Computed values

Crystal	Space group	Case	Method	Remark	Result
HgSnS	P21/m	holes	HSE06 + spin-orbit coupling	-	highest power factor over relaxation time (300 K) 9.0 ×10¹⁰ W/(m K² s); highest power factor over relaxation time (600 K) 20 ×10¹⁰ W/(m K² s); highest power factor over relaxation time (900 K) 26 ×10¹⁰ W/(m K² s)
LaFeIn5	P4/mmm	-	r2SCAN	-	mean Bader charge (La) 1.24 e; mean Bader charge (Fe) -0.08 e; mean Bader charge (In) -0.23 e
Na2Pd(NO2)4	Pna21	-	r2SCAN shifted to the HSE06 gap	-	onset of direct absorption at 1 per μm 3.76 eV; calculated onset above band gap 0.07 eV; onset of direct absorption at 10 per μm 3.83 eV; direct absorption at 589 nm 0.00 per μm; efficiency of an ideal solar cell 0.5 μm thick by direct absorption 0.4 %
Li2TlMnCl8	P-1	-	r2SCAN+U	-	effective density of valence states at 300 K 9.5e+19 per cm³; distance to the next valence band of its spin 0.10 eV; distance to the valence top of the other spin 0.18 eV
K2NaAlF6	Fm-3m	-	r2SCAN	-	electron density of states mass 0.54 m_e; effective density of conduction states at 300 K 9.9e+18 per cm³; distance to the next conduction band 2.56 eV; hole mass 5.5 m_e; hole density of states mass 18 m_e; effective density of valence states at 300 K 1.9e+21 per cm³
Li3PaPu3S8	R-3m	-	r2SCAN	-	sizes of spin moments (with spin-orbit coupling, Pa) 0.63 μB; sizes of spin moments (with spin-orbit coupling, Pu) 4.61 μB; net spin moment (with spin-orbit coupling) 15.50 μB per formula unit
V10CrMo	C2/m	-	N12	-	volume 13.0 Å³/atom
AlSnF5	Immm	-	HSE06	-	calculated band gap 4.95 eV
ordered Cd0.25Zn0.75Te	P-43m	Te-on-Cd antisite, in the growth that favours it most	r2SCAN+rVV10 with HSE06 band edges	further charges may be stable	formation energy with Fermi level in mid gap 1.84 eV
YbBi2O4Br	P4/mmm	-	r2SCAN+rVV10	-	density of states within about 0.4 eV of the Fermi level 0.407 states/eV per atom
Ca4Nb2O9	P21/c	holes	HSE06 + spin-orbit coupling	The holes are so heavy that they may hop rather than move in bands, which the calculation assumes	Seebeck coefficient at 900 K (doping 1e+18 per cm³) 855 μV/K; Seebeck coefficient at 900 K (doping 1e+19 per cm³) 657 μV/K; Seebeck coefficient at 900 K (doping 1e+20 per cm³) 459 μV/K; Seebeck coefficient at 900 K (doping 1e+21 per cm³) 262 μV/K
CrVO4-type TiPO4	Cmcm	-	r2SCAN+U	-	rms displacement along one axis at 298 K (Ti) 0.067 Å; rms displacement along one axis at 298 K (P) 0.062 Å; rms displacement along one axis at 298 K (O) 0.079 Å
YIn2IO8	Cmmm	-	HSE06	-	calculated band gap 1.80 eV
CuGaRhO4	P4122	-	r2SCAN	-	elastic constant (C11) 319 GPa; elastic constant (C12) 152 GPa; elastic constant (C13) 142 GPa; elastic constant (C33) 184 GPa; elastic constant (C44) 68.0 GPa; elastic constant (C66) 73.0 GPa
MgZn2O3	Cc	at 300 K	r2SCAN	-	median free path (heat carriers) 140 nm; median speed (heat carriers) 3.5 km/s; median lifetime (heat carriers) 35 ps
Sc2Zn(100) surface	I4/mmm	6.5 Å film	HISS	-	density of states within about 0.2 eV of the Fermi level 0.830 states/eV per atom
Ca2TeSe	R-3m	-	r2SCAN+rVV10 and r2SCAN	-	strongest infrared line 172 cm-1; strongest infrared line's intensity 757 km/mol; total infrared intensity 1142 km/mol; highest polar longitudinal frequency 246 cm-1
Sr6SnO8	Fm-3m	N incorporated on the O sublattice, site 24e at 0.21 0 0	r2SCAN with HSE06 band edges	further charges may be stable	zero phonon line (hole capture at charge -1) 2.63 eV; relaxation energy (hole capture at charge -1) 0.93 eV; mean phonon energy (hole capture at charge -1) 45 meV; lower bound on the Huang Rhys factor (hole capture at charge -1) 20.4; classical barrier to nonradiative capture (hole capture at charge -1) 0.77 eV; emission peak if radiative (hole capture at charge -1) 1.70 eV
Ca2MnSbO6	P-1	at 300 K	r2SCAN+U	-	cubic forces at classical thermal displacements percent of harmonic 15; four phonon percent of heat carrying phonons scattering 11; tunnelling percent of conductivity 11
Eu2Hf2O7	Fd-3m	-	HSE06	-	calculated band gap 2.96 eV
B_Si at the ZrSi2(010)/Si(001) interface	-	1.69×10¹⁴ per cm²	r2SCAN	a lone dopant may differ; an idealized interface; this method failed its lab check	electron barrier 0.56 eV; hole barrier 0.22 eV
C6H17BClN	P21	-	r2SCAN+rVV10 shifted to the HSE06 gap	-	refractive index at 589 nm (along a) 1.61; refractive index at 589 nm (perpendicular to the ab plane) 1.62; refractive index at 589 nm (along b) 1.65
Y4CoPd3Sb4	P-43m	-	r2SCAN+rVV10	-	bulk modulus 97 GPa
Ag2HfF6	P-62m	S incorporated on the F sublattice, site 3g at 0.66 0 0.5	r2SCAN with HSE06 band edges	-	zero phonon line (hole capture at charge -1) 2.54 eV; relaxation energy (hole capture at charge -1) 0.68 eV; mean phonon energy (hole capture at charge -1) 41 meV; lower bound on the Huang Rhys factor (hole capture at charge -1) 16.3; emission peak if radiative (hole capture at charge -1) 1.87 eV